crystal & space group & functional & volume of the conventional unit cell [Å³] & number of atoms in the cell & volume per atom [Å³] \\
\hline
MgZnSi (magnesium zinc silicide) & F-43m, No. 216 & r2SCAN meta-GGA & 222.7 & 12 & 18.56 \\